DFT results

With the RPA on formation and cohesion (on r2SCAN's orbitals), we obtain for MgTe [F-43m, No. 216] a cohesive energy by the RPA of 2.90 eV per atom and a formation energy by the RPA of -1.103 eV per atom. In experiments on MgTe (phase not stated), the cohesive energy is 132 kcal/mol, or 2.86 eV per atom (four-coordinate structure). In experiments on MgTe (wurtzite (B4), P63mc), the formation enthalpy is -208 kJ/mol (298 K).